Simulation summary

Cs₃B₁₃H₁₆ in P23, No. 195 by r2SCAN (remark: has imaginary modes; without LO-TO splitting) → highest zone-center phonon frequency 2646 cm⁻¹
VTiC₂ in R3m, No. 160 by SevenNet-0 (machine-learned potential) (remark: without LO-TO splitting) → highest zone-center phonon frequency 696 cm⁻¹
LaPdGaAl in R3m by PET-OMAD-S (machine-learned potential) (remark: without LO-TO splitting) → highest zone-center phonon frequency 290 cm⁻¹
lithium aluminum telluride (LiAlTe₂) in I4/mcm, No. 140 by PET-MAD-S 1.6 (machine-learned potential) (remark: without LO-TO splitting) → highest zone-center phonon frequency 353 cm⁻¹
potassium nitrite (KNO₂) in Cm, No. 8 by r2SCAN (remark: without LO-TO splitting) → highest zone-center phonon frequency 1357 cm⁻¹
MoVC in P31m, No. 157 by PET-OMat-S (machine-learned potential) (remark: without LO-TO splitting) → highest zone-center phonon frequency 671 cm⁻¹
PtCdSr₃O₆ in R-3c, No. 167 by r2SCAN (remark: without LO-TO splitting) → highest zone-center phonon frequency 594 cm⁻¹
NaPr₂S₂O₈F₃ in C2/c, No. 15 by r2SCAN (remark: without LO-TO splitting) → highest zone-center phonon frequency 1177 cm⁻¹
La3AlO in Pm-3m by optB88-vdW (remark: without LO-TO splitting) → highest zone-center phonon frequency 357 cm⁻¹
GaTi₄C₂P in P-6m2, No. 187 by HSE06 (remark: without LO-TO splitting) → highest zone-center phonon frequency 626 cm⁻¹
InBi in P4/nmm by vdW-DF3-opt1 (remark: without LO-TO splitting) → highest zone-center phonon frequency 117 cm⁻¹
SnNiAu₂ in P4/mmm, No. 123 by PBEsol (remark: without LO-TO splitting) → highest zone-center phonon frequency 160 cm⁻¹